crystal	symmetry	method	result
trigonal AlIn$_{5}$N$_{6}$ (aluminum indium nitride)	No. 157	GFN1-xTB (tight binding)	cell volume V (12 atoms) 197.7 Å³
monoclinic CuHg$_{2}$InTe$_{4}$ (copper mercury indium telluride)	No. 8	DFT-r2SCAN	unit cell volume (16 atoms) 524.9 Å³; volume per atom 32.80 Å³
CuPt-ordered In$_{0.5}$Ga$_{0.5}$Sb	-	DFT-r2SCAN	volume of the unit cell (hexagonal axes, 12 atoms) 384.7 Å³; volume per atom 32.06 Å³
orthorhombic TiWN$_{2}$ (titanium tungsten nitride)	No. 44	MACE-MPA-0 (machine-learned potential)	cell volume V (8 atoms) 77.68 Å³
monoclinic C$_{8}$H$_{10}$Sb$_{2}$	No. 14	rVV10	volume of the unit cell 409.1 Å³; number of formula units Z 2
CaYPt2Ga2	P-3m1	DFT-r2SCAN	unit cell volume (Z = 1) 123.7 Å³
Nb2Cu	I4/mcm	r2SCAN+SOC	unit cell volume (12 atoms) 192.2 Å³
orthorhombic SbAsTa$_{2}$O$_{8}$	No. 34	DFT-PBE	unit-cell volume 334.1 Å³; number of atoms in the cell 24
rhombohedral Ti$_{8}$C$_{5}$ (titanium carbide)	No. 166	DFT-r2SCAN	unit cell volume (hexagonal axes, 39 atoms) 482.0 Å³
hexagonal NaBeSb (sodium beryllium antimonide)	No. 194	DFT-PBEsol	unit cell volume (6 atoms) 135.8 Å³
monoclinic ScGaO$_{3}$ (scandium gallium oxide)	No. 12	r2SCAN+rVV10	unit-cell volume 233.6 Å³; number of atoms in the cell 20
ZrMoN	P4/nmm	PET-OMAD-S (machine-learned potential)	unit cell volume (6 atoms) 78.77 Å³